Computed values

Within DFT-r2SCAN, Y2Co2Al (Immm) is found to have a unit cell volume of 191.2 Å³ and a number of atoms in the cell of 10.
YNi12Si6 (R-3m) was studied in DFT-PBE, where its unit cell volume (hexagonal axes, Z = 3) equals 725.6 Å³ and its volume per atom equals 12.73 Å³.
Within DFT-r2SCAN, PtCu2Ni4 (P-1) is found to have a unit cell volume of 80.88 Å³ and a number of atoms in the cell of 7.
face-centered cubic argon was studied in DFT (LDA) (remark: doubtful: the pseudopotential, basis or grid may have caused an error), where its unit cell volume (4 atoms) equals 114.7 Å³.
cubic BaPd3Si5 (P213) was studied in DFT-r2SCAN, where its unit cell volume equals 635.4 Å³ and its number of formula units Z equals 4.
Within r2SCANh, monoclinic Y2Mo4O15 (P21/c) is found to have a unit cell volume (42 atoms) of 665.3 Å³.
tetragonal Ta2Nb3 (I4/mmm) was studied in r2SCAN+SOC, where its unit cell volume (10 atoms) equals 180.3 Å³.
CrCo2B4 (Immm) was studied in DFT-r2SCAN, where its unit cell volume (Z = 2) equals 105.8 Å³.
Within PBE0, nickel orthosilicate spinel is found to have a unit cell volume (56 atoms) of 520.2 Å³.
rhombohedral ZnGaPS (R3m) was studied in HSE06+D3, where its unit cell volume (hexagonal axes) equals 238.8 Å³, its number of atoms in the cell equals 12 and its volume per atom equals 19.90 Å³.
juangodoyite (Na2CuC2O6) (P21/c) was studied in SevenNet-0 (machine-learned potential), where its unit cell volume equals 268.1 Å³ and its number of atoms in the cell equals 22.
Within DFT-PBEsol, cubic ScPtCuTl (F-43m) is found to have a unit cell volume of 273.4 Å³ and a number of atoms in the cell of 16.
Within DFT-PBEsol, tetragonal CaBGeN (P4/nmm) is found to have a unit cell volume of 110.2 Å³ and a number of atoms in the cell of 8.
Within DFT-r2SCAN, orthorhombic V4MoSn (Amm2) is found to have a unit cell volume (12 atoms) of 177.9 Å³ and a volume per atom of 14.83 Å³.
Within DFT-r2SCAN, rhombohedral BaRhZn2 (R-3m) is found to have a unit cell volume (hexagonal axes) of 794.5 Å³ and a number of atoms in the cell of 36.
orthorhombic Cr2O2BrF (Pmm2) was studied in r2SCAN+U+rVV10, where its unit cell volume equals 84.72 Å³, its number of formula units Z equals 1 and its volume per atom equals 14.12 Å³.
Within PET-OMAD-S+D3(BJ) (machine-learned potential), trigonal Bi2SbTe3 (P3m1) is found to have a unit cell volume of 369.7 Å³, a number of atoms in the cell of 12 and a volume per atom of 30.81 Å³.
Within DFT-PBE, NbN (Fm-3m) is found to have a unit cell volume of 85.84 Å³ and a number of formula units Z of 4.
Within r2SCAN+rVV10, trigonal indium(III) selenide (P31m) is found to have a unit cell volume (Z = 4) of 553.6 Å³.
Zn7Fe22O40 (P1) was studied in r2SCAN+U, where its unit cell volume equals 748.0 Å³ and its number of formula units Z equals 1.
rhombohedral InGeSb2 (R-3m) was studied in PET-OMat-S (machine-learned potential), where its unit cell volume (hexagonal axes, 12 atoms) equals 321.2 Å³.
monoclinic In2Ga4Te3Se3 (Cm) was studied in MACE-MPA-0+D3(BJ) (machine-learned potential), where its unit cell volume equals 685.9 Å³ and its number of atoms in the cell equals 24.
Within DFT-r2SCAN, LaPd (Cmcm) is found to have a unit cell volume of 204.9 Å³ and a number of atoms in the cell of 8.
Within DFT-PBE, tetragonal Mn2CuZn (P4/mmm) (remark: not the ground state) is found to have a unit cell volume (Z = 1) of 53.70 Å³ and a volume per atom of 13.43 Å³.
orthorhombic Sr2SnSe5 (P21212) was studied in vdW-DF2, where its unit cell volume (Z = 8) equals 1935 Å³ and its volume per atom equals 30.23 Å³.
Within DFT-r2SCAN, LuCoO3 perovskite (Pnma) is found to have a unit cell volume (Z = 4) of 199.6 Å³ and a volume per atom of 9.979 Å³.
La2TiFeO6 (P4/mmm) was studied in MACE-MPA-0 (machine-learned potential), where its unit cell volume equals 123.6 Å³, its number of formula units Z equals 1 and its volume per atom equals 12.36 Å³.
Within r2SCAN+rVV10, NbSe2Br2 (P-1) is found to have a unit cell volume of 261.7 Å³ and a number of formula units Z of 2.
orthorhombic Gd3RuO7 (Cmc21) was studied in DFT-r2SCAN, where its unit cell volume (Z = 4) equals 579.9 Å³.
fluorite-type lanthanum dihydride was studied in DFT-PBEsol, where its unit cell volume (Z = 4) equals 175.2 Å³ and its volume per atom equals 14.60 Å³.
rhombohedral Li2HfS3 (R-3) was studied in r2SCAN+rVV10, where its unit cell volume (hexagonal axes) equals 631.4 Å³ and its number of formula units Z equals 6.
rhombohedral NaAg4Sb2 (R-3m) was studied in DFT-r2SCAN, where its unit cell volume (hexagonal axes, 21 atoms) equals 480.4 Å³.